DFT results

- WMoCl₆ [C2/c]: r2SCAN+rVV10 unit cell volume 697.9 Å³, number of formula units Z 4
- CoTi₂O₄ [C2/m]: r2SCAN+U unit cell volume (28 atoms) 312.5 Å³
- Cd₃Sn₃S₄Se₂ [P3m1]: LDA unit cell volume 263.0 Å³, number of atoms in the cell 12, volume per atom 21.92 Å³
- TaSiC₂ [Pmn2₁]: PBEsol unit cell volume 96.21 Å³, number of formula units Z 2
- LaSc₃I₄Br₄ [Cm]: rVV10 unit cell volume 774.6 Å³, number of formula units Z 2
- bismuth selenochloride [Pnma]: HSE06+D3 unit cell volume (12 atoms) 317.3 Å³
- AlCoCu₂ [P4mm]: EAM (force field) (remark: doubtful: it relaxed to a cell whose proportions differ from the given one's by over 8%) unit cell volume 51.30 Å³, number of formula units Z 1
- KAgS [P4/nmm]: HSEsol unit cell volume (6 atoms) 137.0 Å³
- TaMo₇F₄₈ [I4/m]: r2SCAN unit cell volume 1812 Å³, number of atoms in the cell 112
- B27 titanium monosilicide: MACE-MPA-0 (machine-learned potential) unit cell volume 117.8 Å³, number of atoms in the cell 8
- Fe₃Al₂Ge [P6₃/mmc]: r2SCAN unit cell volume (Z = 2) 155.5 Å³
- α-Ga2O3 [R-3c]: PBEsol unit cell volume (hexagonal axes) 291.8 Å³, number of formula units Z 6, volume per atom 9.726 Å³
- CdV₂Te₄ [C2/m]: PBEsol unit cell volume 351.8 Å³, number of formula units Z 2, volume per atom 25.13 Å³
- Ag₂HgSnTe₄ [I-42m]: r2SCAN+SOC unit cell volume (16 atoms) 542.9 Å³
- MgYAlGe₂ [P3m1]: r2SCAN unit cell volume 108.8 Å³, number of formula units Z 1
- Ge₇C₃ [Imm2]: PBEsol unit cell volume 316.6 Å³, number of atoms in the cell 20
- HgCd₂S₃ [P6₃mc]: RPBE unit cell volume 321.8 Å³, number of atoms in the cell 12, volume per atom 26.82 Å³
- CaCu5-type YNi₅: SevenNet-l3i5 (machine-learned potential) unit cell volume 81.48 Å³, number of formula units Z 1
- Ca3Ta2O3S4 [P63]: SevenNet-0 (machine-learned potential) unit cell volume 457.0 Å³, number of atoms in the cell 24
- lanthanum hafnate pyrochlore: HSE06 unit cell volume (Z = 8) 1247 Å³, volume per atom 14.17 Å³
- MgPd2Sn2 [Pmmn]: r2SCAN unit cell volume (10 atoms) 196.8 Å³
- Al₆As₅Sb [P-4m2]: TM unit cell volume 283.2 Å³, number of atoms in the cell 12
- Cd₂SSe [P3m1]: LDA unit cell volume 207.6 Å³, number of formula units Z 2
- LiCuNpO₄ [Imma]: r2SCAN+U unit cell volume (28 atoms) 357.3 Å³, volume per atom 12.76 Å³
- YZnGa2 [P4/nmm]: r2SCAN unit cell volume 157.8 Å³, number of formula units Z 2
- NaCuI₂ [R-3m]: r2SCAN unit cell volume (hexagonal axes) 335.1 Å³, number of atoms in the cell 12
- bismuth selenoiodide [P6₃mc]: r2SCAN+D3(BJ) unit cell volume (Z = 2) 209.0 Å³, volume per atom 34.83 Å³
- In2Ga3BSb6 [Pmm2]: vdW-DF3-opt2 unit cell volume 349.0 Å³, number of formula units Z 1
- hexagonal zinc selenide: r2SCAN unit cell volume (4 atoms) 91.04 Å³
- In₄NSb₂As [Pm]: HSE06 unit cell volume 218.6 Å³, number of formula units Z 1
- Be₂YNbSi₂ [P-3m1]: r2SCAN unit cell volume (6 atoms) 89.61 Å³, volume per atom 14.93 Å³
- BiAuSCl₂ [Cmcm]: r2SCAN+D3 unit cell volume (Z = 4) 479.8 Å³